Calculated properties

According to HSE12, KNaTeBr4Cl2 in C2 has a calculated E_g of 3.69 eV. At the hybrid DFT (HSE06) level, KLiMnI4 in I-4 shows a calculated E_g of 4.04 eV. Experimentally, unstrained Sn (I41/amd) has a band gap of 0 eV (a metal, no gap). At the hybrid DFT (HSE06) level, beta-Sn ((110) in-plane biaxial strain of +1%) shows a calculated E_g of 0.00 eV. According to DFT (r2SCAN), Mg2TiRh5B2 in P4/mbm has a calculated E_g of 0.00 eV.